Simulation summary

With r²SCAN shifted to the HSE06 gap, we obtain for NaSr3IrO6 (R-3c, no. 167) a calculated offset of the absorption onset above the band gap of 0.05 eV, a photon energy at which the direct absorption coefficient reaches 10 μm⁻¹ of 1.44 eV and a maximum theoretical PV efficiency for a 0.5-micrometer-thick absorber (direct absorption only) of 30.2 %.

With r²SCAN shifted to the HSE06 gap, we obtain for Mg2In3VS8 (R-3m, no. 166) a calculated offset of the absorption onset above the band gap of 0.24 eV, a photon energy at which the direct absorption coefficient reaches 10 μm⁻¹ of 2.83 eV, an absorption coefficient at 589 nm from direct transitions of 0.072 per μm and a maximum theoretical PV efficiency for a 0.5-micrometer-thick absorber (direct absorption only) of 11.9 %.

Calculations on Na3Cd2SbS6 (C2/m, no. 12) with r²SCAN shifted to the HSE06 gap yield a calculated offset of the absorption onset above the band gap of 0.30 eV, a photon energy at which the direct absorption coefficient reaches 10 μm⁻¹ of 2.56 eV, an absorption coefficient at 589 nm from direct transitions of 2.3 per μm and a maximum theoretical PV efficiency for a 0.5-micrometer-thick absorber (direct absorption only) of 19.4 %.

Calculations on Rb2Pa(IO3)6 (R-3, no. 148) with r²SCAN shifted to the HSE06 gap yield a calculated offset of the absorption onset above the band gap of 3.14 eV, a photon energy at which the direct absorption coefficient reaches 10 μm⁻¹ of 5.66 eV, an absorption coefficient at 589 nm from direct transitions of 0.45 per μm and a maximum theoretical PV efficiency for a 0.5-micrometer-thick absorber (direct absorption only) of 5.1 %.

Calculations on NaScPuBr6 (P-31c) with r²SCAN+rVV10 shifted to the HSE06 gap yield a calculated offset of the absorption onset above the band gap of 0.07 eV, a photon energy at which the direct absorption coefficient reaches 10 μm⁻¹ of 0.96 eV and a maximum theoretical PV efficiency for a 0.5-micrometer-thick absorber (direct absorption only) of 26.8 %.

With r²SCAN+rVV10 shifted to the HSE06 gap, we obtain for C8H10Br3Cu2NO2 (P-1, no. 2) a calculated offset of the absorption onset above the band gap of 0.02 eV, a photon energy at which the direct absorption coefficient reaches 10 μm⁻¹ of 4.12 eV, an absorption coefficient at 589 nm from direct transitions of 3.9 per μm and a maximum theoretical PV efficiency for a 0.5-micrometer-thick absorber (direct absorption only) of 28.0 %.

With r²SCAN+rVV10 shifted to the HSE06 gap, we obtain for C18H13BrO2S (P21) a calculated offset of the absorption onset above the band gap of 0.04 eV, a photon energy at which the direct absorption coefficient reaches 10 μm⁻¹ of 2.75 eV and an absorption coefficient at 589 nm from direct transitions of 0.00 per μm.

Calculations on Na2PmDyTe4 (P2/m) with r²SCAN+rVV10 shifted to the HSE06 gap (remark: 4f levels left out) yield a calculated offset of the absorption onset above the band gap of 1.01 eV, a photon energy at which the direct absorption coefficient reaches 10 μm⁻¹ of 2.81 eV, an absorption coefficient at 589 nm from direct transitions of 0.099 per μm and a maximum theoretical PV efficiency for a 0.5-micrometer-thick absorber (direct absorption only) of 7.6 %.

With r²SCAN shifted to the HSE06 gap + spin-orbit coupling, we obtain for Ca8AuSb5 (I-4, no. 82) a calculated offset of the absorption onset above the band gap of 0.33 eV, a photon energy at which the direct absorption coefficient reaches 10 μm⁻¹ of 1.49 eV, an absorption coefficient at 589 nm from direct transitions of 30 per μm and a maximum theoretical PV efficiency for a 0.5-micrometer-thick absorber (direct absorption only) of 19.1 %.

Calculations on Ba2HfTe4 (P21/m) with r²SCAN+rVV10 shifted to the HSE06 gap yield a calculated offset of the absorption onset above the band gap of 0.39 eV, a photon energy at which the direct absorption coefficient reaches 10 μm⁻¹ of 2.81 eV, an absorption coefficient at 589 nm from direct transitions of 0.011 per μm and a maximum theoretical PV efficiency for a 0.5-micrometer-thick absorber (direct absorption only) of 13.9 %.

Calculations on RaTe3 (P-421m, no. 113) with r²SCAN+rVV10 shifted to the HSE06 gap yield a calculated offset of the absorption onset above the band gap of 0.19 eV, a photon energy at which the direct absorption coefficient reaches 10 μm⁻¹ of 2.21 eV, an absorption coefficient at 589 nm from direct transitions of 6.2 per μm and a maximum theoretical PV efficiency for a 0.5-micrometer-thick absorber (direct absorption only) of 24.3 %.

With r²SCAN shifted to the HSE06 gap, we obtain for Th9PaO20 (P-1) a calculated offset of the absorption onset above the band gap of 0.08 eV, a photon energy at which the direct absorption coefficient reaches 10 μm⁻¹ of 7.05 eV, an absorption coefficient at 589 nm from direct transitions of 0.00 per μm and a maximum theoretical PV efficiency for a 0.5-micrometer-thick absorber (direct absorption only) of 11.3 %.